Calculated properties

Task: estimate the r2SCAN+rVV10 result for the ordered GeTe$_{0.25}$Se$_{0.75}$(010) surface [Pmn2$_{1}$] (terminated by 2 Ge, with 2 Se beneath, from the bulk band edges).
Answer: surface EA 3.81 eV

Task: estimate the HSE06 result for the baddeleyite-type HfO$_{2}$(001) surface (O-terminated, with O and Hf beneath, from the bulk band edges).
Answer: surface EA 2.69 eV
In the lab, HfO2 (phase not stated) shows a surface electron affinity of 2.5 eV.

Task: estimate the HSE06 result for the (001) surface of Ba7Fe(BO3)6 [P-1] (ending in BO over BaO2, from the bulk band edges).
Answer: surface EA 5.36 eV

Q: What does HSE06 give for the cubic perovskite AgZnF$_{3}$(210) surface (ZnF$_{2}$-terminated, with AgF beneath, from the bulk band edges)?
A: The surface EA is 4.31 eV.

Task: estimate the r2SCAN+rVV10 result for an As-on-S substitution (site 2 of 2) in a sheet of Mo2 S2 Se1 Te1 (12.5% As) (remark: doubtful).
Answer: EA 5.03 eV

Task: estimate the HSE06 result for the O7 Ti2 Y2(010) surface [C2/m] (Y-terminated, with 2 O beneath, from the bulk band edges).
Answer: surface EA 0.96 eV

Q: What does HSE06 give for the C6 Cs2 N9 Na1(21-30) surface [P6$_{3}$/m] (terminated by 0.5 N (out of 2 N), with C, N (out of CN$_{2}$), 0.5 N (out of NaN), C, N (out of CN$_{2}$), Cs, half a layer of N and C beneath, from the bulk band edges)?
A: The surface EA is 1.29 eV.

Task: estimate the r2SCAN result for the scheelite SrWO$_{4}$(112) surface [I4$_{1}$/a] (O-terminated, with O beneath, from the bulk band edges).
Answer: surface EA 2.72 eV

Q: What does HISS+SOC give for the Hg1 S2 Tl4(100) surface [P-1] (15.5 Å film)?
A: The surface EA is 3.31 eV.

Task: estimate the HSE06 result for the ordered Ge$_{0.5}$Si$_{0.5}$S$_{2}$(110) surface [I-4] (terminated by half a layer of Ge, with S beneath, from the bulk band edges).
Answer: surface EA 3.63 eV

Task: estimate the HSE06 result for the In2 P6 Sr5(010) surface [Pbam] (P-terminated, with Sr, In and P beneath, from the bulk band edges).
Answer: surface EA 2.95 eV

Q: What does r2SCAN+U give for the A-phase VO$_{2}$(110) surface [P4/ncc] (terminated by 2 O, with VO beneath, from the bulk band edges)?
A: The surface EA is 4.82 eV.